DFT results

When TaMnFeSn (space group F-43m, No. 216) is calculated with DFT-PBEsol (remark: doubtful: the gap is so narrow that the bands may be crossed or inverted), the calculated E_g^dir is 0.162 eV.
When Be4MnO5 (space group Pmn2_1, No. 31) is calculated with r2SCAN+U, the enthalpy of formation is -2.8 eV/atom.
We ran r2SCAN+rVV10 on ordered Cs0.5K0.5LiTe (space group P4mm, No. 99) and found that its hull distance is 18 meV/atom, its cohesive energy E_c is 2.91 eV/atom, its calculated density is 3.74 g/cm³ and its spin-orbit-corrected formation energy per atom is -1.242 eV/atom.
We ran r2SCAN+D3(BJ) on tantalum oxide triiodide (space group C2/m, No. 12) and found that its calculated bandgap is 1.2 eV.
When ordered Na2Se0.5S0.5 (space group I4_1/amd, No. 141) is calculated with r2SCAN+rVV10, the shortest Na–S bond length is 2.83 angstrom and the shortest Na–Se bond length is 2.90 angstrom.
When LiYbAg2P2 (space group P-3m1, No. 164) is calculated with DFT-HSE06, the enthalpy of formation is -0.5 eV/atom.
When N on Sb's site in Pa3Rh3Sb4 (space group I-43d) (in the growth that favours it most) is calculated with r2SCAN with HSE06 band edges, the formation energy (charge +2, Fermi level at VBM) is 2.58 eV.
When Mn2FeWO6 (space group P1, No. 1) is calculated with r2SCAN+U, the C24 is -5.9 GPa, the C25 is 3.0 GPa, the C26 is -6.1 GPa, the C34 is -4.8 GPa, the C35 is 13.7 GPa and the C36 is -5.3 GPa.
We ran DFT-HSE06 on a K vacancy in wadeite (K2ZrSi3O9) (remark: further charges may be stable) and found that its charge-state transition level (1+/0) referenced to the VBM is 0.60 eV, its donor ionization energy (1+/0) is 6.08 eV, its acceptor ionization energy (0/1-) is 0.61 eV and its charge-state transition level (0/1-) under the CBM is 6.07 eV.
When the (112) surface of Mo2CoB2 (space group Immm) (no spin) is calculated with DFT-r2SCAN, the work function φ is 4.9 eV.
We ran DFT-r2SCAN on Ba2NiPt3Sb4 (space group P-4m2, No. 115) and found that its reflectance at a wavelength of 450 nm is 38 %, its reflectance at a wavelength of 550 nm is 43 %, its reflectance at a wavelength of 633 nm is 49 % and its reflectance at a wavelength of 650 nm is 49 %.
We ran r2SCAN+rVV10 on Rb2KAu3As2 (space group R-3m, No. 166) and found that its electric field gradient (EFG) V_zz at rubidium nuclei is 2.07 ×10²¹ V/m², its asymmetry parameter η of the Rb EFG tensor is 0.00, its abs(C_Q) for Rb is 6.69 MHz, its Rb NQR frequency ν_NQR (highest line) is 3.34 MHz, its electric field gradient (EFG) V_zz at potassium nuclei is -1.22 ×10²¹ V/m² and its asymmetry parameter η of the K EFG tensor is 0.00.
We ran DFT-r2SCAN on CdGeAsP (space group Cc, No. 9) and found that its electric field gradient (EFG) V_zz at arsenic nuclei is -18.1 ×10²¹ V/m², its asymmetry parameter η of the As EFG tensor is 0.72, its abs(C_Q) for As is 136 MHz, its As NQR frequency ν_NQR (highest line) is 73.7 MHz, its electric field gradient (EFG) V_zz at phosphorus nuclei is -6.85 ×10²¹ V/m² and its asymmetry parameter η of the P EFG tensor is 0.83.
When RbAlP2S7 (space group C2, No. 5) is calculated with r2SCAN+rVV10 shifted to the HSE06 gap, the zero-frequency electronic refractive index is 2.20, the high-frequency dielectric constant is 4.84, the 589 nm refractive index is 2.29, the optical anisotropy Δn in the long-wavelength limit is 0.140, the birefringence (λ = 589 nm) is 0.174 and the Abbe number V_d is 18.
When Zn substituting for Si in amorphous N57.14Si42.86 (mean of the individual site values) is calculated with DFT-HSE06 (remark: this method missed its lab check in oxides; a learned potential made the glass), the vertical (Franck–Condon) -1 → -2 transition level above the VBM is 1.89 eV and the E_CBM − ε_vert(-1→-2) is 2.32 eV.
When PbVO3 (space group P4mm, No. 99) (temperature: 300, mass of: Pb, mass: 40.0) is calculated with Boltzmann equation in r2SCAN+U, with Pb's mass set to 40 (remark: without scattering by spins), the average lattice thermal conductivity at 300 K (BTE, r2SCAN+U) with the atomic mass of one element changed is 14.00 W/(m K), the largest eigenvalue of the κ_l tensor at 300 K (Peierls–Boltzmann equation, r2SCAN+U, mass of one species rescaled) is 16.81 W/(m K), the smallest principal value of the lattice thermal conductivity tensor at 300 K from the Boltzmann transport equation with r²SCAN+U and a modified mass for one element is 8.37 W/(m K), the r²SCAN+U Boltzmann-transport phonon thermal conductivity anisotropy factor (maximum/minimum) at 300 K with one element's atomic mass altered is 2.01, the directionally averaged lattice thermal conductivity of the isotopically pure crystal at 300 K from the Boltzmann transport equation using r²SCAN+U, with an altered atomic mass for one element is 14.01 W/(m K) and the κ_L along a at 300 K (r2SCAN+U BTE, one element's mass changed) is 16.81 W/(m K).
When a randomly substituted solid solution of AgInxAl1−xTe2 (x = 0.75) (space group I-42d, No. 122) is calculated with DFT-HSE06, the calculated SOC-corrected band gap is 1.03 eV and the calculated band gap bowing parameter is 0.31 eV.
We ran r2SCAN+U+rVV10 shifted to the HSE06 gap on TlCaTiBr6 (space group C2/c) and found that its calculated onset–gap separation (E_onset − E_gap) is 0.12 eV, its photon energy at which the direct absorption coefficient reaches 10 μm⁻¹ is 3.96 eV, its α_dir(589 nm) is 0.00 per μm and its maximum theoretical PV efficiency for a 0.5-micrometer-thick absorber (direct absorption only) is 6.1 %.
When interstitial K in KErO2 (space group R-3m) is calculated with DD-RSH-CAM (remark: further charges may be stable; 4f levels left out), the charge-state transition level (1+/0) referenced to the VBM is 6.86 eV and the donor ionization energy (1+/0) is 0.48 eV.
When ZrPtGa2 (space group Cmcm, No. 63) is calculated with DFT-r2SCAN, the real part of the dielectric function at 633 nm is 3.1 and the imaginary part of the relative permittivity at 633 nm is 21.
When Rh2In2Sn (space group P4/mbm) is calculated with DFT-r2SCAN, the average Bader volume per Rh atom is 19.1 Å3, the average Bader volume per In atom is 17.4 Å3 and the average Bader volume per Sn atom is 20.4 Å3.
We ran DFT-r2SCAN on Pb2O(SeO4) (space group C2/m, No. 12) and found that its rms displacement u_rms of Pb along [100] at T = 298 K is 0.114 angstrom, its rms displacement of Pb along the b axis at 298 K is 0.136 angstrom, its u_rms,∥c(Pb, 298 K) is 0.118 angstrom, its rms displacement u_rms of Se along [100] at T = 298 K is 0.094 angstrom, its rms displacement of Se along the b axis at 298 K is 0.126 angstrom and its u_rms,∥c(Se, 298 K) is 0.114 angstrom.
When amorphous HfO2–ZrO2 (62 mol% HfO2, 38 mol% ZrO2) is calculated with r2SCAN+rVV10 (remark: a learned potential made the glass), the electronic contribution to the dielectric constant is 4.46 and the ε(0) is 21.9.
When the (001) surface of AgCrF4 (space group P21/c) (ending in F over F and AgCr, from the bulk band edges) is calculated with r2SCAN+U, the surface IP is 6.3 eV.
We ran r2SCAN+U on CrSnO2 (space group P6_3/mmc, No. 194) and found that its C11 is 270 GPa, its C12 is 102 GPa, its C13 is 62.6 GPa, its C33 is 353 GPa and its C44 is 35.0 GPa.
When electron carriers in Sr2(O2)F2 (space group C2/m, No. 12) is calculated with r2SCAN+SOC, the S at carrier concentration 1e+18 cm⁻³ and T = 300 K is -625 uV/K, the S at carrier concentration 1e+19 cm⁻³ and T = 300 K is -428 uV/K, the S at carrier concentration 1e+20 cm⁻³ and T = 300 K is -238 uV/K and the S at carrier concentration 1e+21 cm⁻³ and T = 300 K is -94 uV/K.
When WSn3S3Se5 (space group P3m1, No. 156) is calculated with rev-vdW-DF2, the electronic density of states near the Fermi level (within about 0.4 eV) is 0.244 states/eV per atom.
We ran r2SCAN+SOC on Mn3Pt12Al (space group P4/mmm, No. 123) and found that its spin magnetisation is 0.68 T.
When Hf3Al3C (space group Fd-3m, No. 227) is calculated with DFT-r2SCAN, the optical absorption per unit volume of a small spherical particle in water between 400 and 700 nm is 12 μm²/μm³ and the optical absorption per unit volume of a small spherical particle in water between 700 and 1350 nm is 6.3 μm²/μm³.
When ZrSnO4 (space group Cmmm, No. 65) is calculated with AMSET without the carriers' screening of phonons (r2SCAN's bands fitted to HSE06's, with spin-orbit coupling), the μ_n at 900 K from AMSET is 11 cm2/V·s, the maximum n-type power factor at 900 K (AMSET) is 2.4 μW/(cm K²), the thermoelectric power from AMSET for 10¹⁹ electrons/cm³ at 900 K is -293 uV/K, the maximum n-type thermoelectric figure of merit at 900 K for an assumed κ_L is 0.18, the AMSET electron mobility along the second-best axis at 900 K is 12 cm2/V·s and the electron POP scattering rate at 900 K (undoped crystal) is 370.3 per ps.
When europium manganite (space group Pnma, No. 62) is calculated with HSE06, Reuss's bound, as under hydrostatic pressure, the bulk modulus K is 149 GPa. As measured, it has a bulk modulus of 185 GPa (orthorhombic, synchrotron XRD).
We ran r2SCAN+rVV10 on BaLaMnSe4 (space group Cmcm, No. 63) and found that its plasma frequency is 1.38 eV, its root-mean-square Fermi velocity is 3.81 ×10⁵ m/s, its bulk resistivity × electron mean free path is 107 ×10⁻¹⁶ Ω m², its lowest free-carrier plasma energy is 0.91 eV, its plasma frequency along the direction where it is highest is 1.58 eV and its ρ_0λ along the best axis is 82.4 ×10⁻¹⁶ Ω m².